First-principles data

formula	space group	case	method	remark	result
CBr$_3$F$_3$Ge	No. 12	at 1 GPa	HSE06+BSE	-	ground-state direct-exciton binding energy 1.813 eV; optical gap (lowest bright exciton) 3.415 eV; BSE refractive index at 589 nm 1.829
Y$_3$ScC$_2$ (yttrium scandium carbide)	No. 12	-	r2SCAN+rVV10	-	magnetization M 0.09 μ_B/atom
Ca7La2SmLuO9	Cmmm	-	r2SCAN0	-	volume per atom 16.1 Å³ per atom
α-cesium tetraiodocadmate	-	-	r2SCAN+rVV10	-	m*$_{DOS}$ (electrons) 0.46 m_0; effective density of states at the conduction band edge at room temperature 7.7e+18 cm⁻³; gap to the next-higher conduction band 0.55 eV; hole mass 0.90 m_0; hole DOS effective mass 2.2 m_0; effective DOS N$_v$ (T = 300 K) 8.1e+19 cm⁻³
Rh2O3(II)-type gallium oxide	-	-	r²SCAN	-	C$_{44}$ 83.5 GPa; C$_{55}$ 120 GPa; C$_{66}$ 127 GPa
Ti$_4$BN$_2$	No. 63	-	r²SCAN	-	shear modulus of elasticity 147 GPa; E 365 GPa; negative ratio of transverse to axial strain 0.24; calculated density 4.98 g/cc; bulk modulus 232 GPa; Ranganathan–Ostoja-Starzewski anisotropy index 0.11
Na$_3$Ca$_2$BiO$_6$ (sodium calcium bismuth oxide)	No. 70	-	r²SCAN	-	shear modulus of elasticity 53.3 GPa; E 132 GPa; negative ratio of transverse to axial strain 0.23; calculated density 4.71 g/cc; bulk modulus 82.1 GPa; Ranganathan–Ostoja-Starzewski anisotropy index 0.13
Fe$_3$N$_3$H$_2$	No. 1	-	r²SCAN	-	E$_{form}$ -0.09 eV atom⁻¹
InGaSSe	No. 156	-	rev-vdW-DF2	-	G$_H$ 16.53 GPa; Young's modulus E in the Hill approximation 41.56 GPa; elastic tensor component C$_{11}$ 77.65 GPa; elastic tensor component C$_{12}$ 20.95 GPa; elastic tensor component C$_{13}$ 13.58 GPa
Sc$_2$Sn$_3$Bi intermetallic	No. 141	-	r²SCAN	-	plasma frequency 3.99 eV; rms band velocity at the Fermi level 5.93 ×10⁵ m/s; ρ$_{0λ}$ product 19.8 ×10⁻¹⁶ Ω m²; minimum plasma energy ħω_p 2.61 eV; max. plasma freq. 4.53 eV; resistivity–mean free path product along the best axis 15.8 ×10⁻¹⁶ Ω m²
cubic Ag$_3$PO$_4$(110)/orthorhombic LaYO$_3$(100) stack	-	-	r2SCAN+rVV10	-	W$_{sep}$ 1.31 J m-2; minimum distance across the interface d$_{min}$ 2.04 Å; interfacial dipole shift -0.55 eV
ScSb$_3$S$_6$	No. 11	-	r2SCAN + spin-orbit coupling	The undoped crystal's own electrons and holes change the coefficient by 10 μV/K or more up to 10¹⁸ per cm³ at 900 K, and the second set's often at heavier doping and lower temperature too. Those values hang on the gap, and on giving electrons and holes the same relaxation time. r2SCAN usually makes a gap too narrow. HSE06 gives these bands a gap of 1.38 eV	thermopower of the undoped material at 600 K assuming DOS-proportional scattering -247 uV/K; thermopower of the undoped material at 900 K assuming DOS-proportional scattering -138 uV/K
cesium tetrachloroaurate	No. 15	-	r2SCAN + spin-orbit coupling	-	thermopower of the undoped material at 900 K assuming DOS-proportional scattering -375 uV/K
MgCo$_2$Al$_3$ intermetallic	No. 123	-	r²SCAN	-	volume-specific absorption cross-section σ$_{abs}$/V of a small sphere in H₂O (400–700 nm) 15 μm²/μm³; volume-specific absorption cross-section σ$_{abs}$/V of a small sphere in H₂O (700–1350 nm) 5.8 μm²/μm³
columbite-type magnesium metavanadate	-	vanadium self-interstitial, in the growth that favours it most	r2SCAN with HSE06 band edges	further charges may be stable	defect formation energy at mid-gap -0.21 eV
Ca$_3$NiP$_4$ (calcium nickel phosphide)	No. 71	-	r²SCAN	-	B$_0$ 70 GPa
NaLiThBr$_6$ (sodium lithium thorium bromide)	No. 163	-	r2SCAN+rVV10	-	E$_{form}$ -1.86 eV atom⁻¹
CrAu$_6$Ga intermetallic	No. 69	-	r²SCAN	-	C$_{44}$ 38.1 GPa; C$_{55}$ 24.8 GPa; C$_{66}$ 47.2 GPa
Zr$_2$S (zirconium sulfide)	No. 194	-	r²SCAN	-	density of states within about 0.2 eV of the Fermi energy 0.385 states/eV per atom; G$_H$ 67.70 GPa; Young's modulus E in the Hill approximation 172.1 GPa; elastic tensor component C$_{11}$ 189.0 GPa; elastic tensor component C$_{12}$ 86.00 GPa; elastic tensor component C$_{13}$ 79.39 GPa
NiFe$_2$(PO$_4$)$_3$	No. 167	-	r2SCAN+U	-	P–O nearest-neighbor distance 1.52 Å; Fe–O nearest-neighbor distance 1.91 Å; Ni–O nearest-neighbor distance 2.11 Å
FeTiTe (iron titanium telluride)	No. 216	-	r2SCAN+rVV10	-	B$_0$ 162 GPa
LiIrSe₂	R3̄m	+1.5% biaxial strain in the (11-20) plane	r²SCAN	-	minimum optical phonon frequency ω$_{min}$ at the Γ point (imaginary modes negative) 12.81 cm-1
V$_2$RuGa intermetallic	No. 71	-	r²SCAN	-	volume per atom 13.5 Å³ per atom
Ca$_3$HgMo$_4$O$_{16}$ (calcium mercury molybdenum oxide)	No. 81	-	r2SCAN+rVV10	-	calculated density 5.21 g/cc; energy relative to competing phases 7 meV per atom; energy of cohesion 5.68 eV atom⁻¹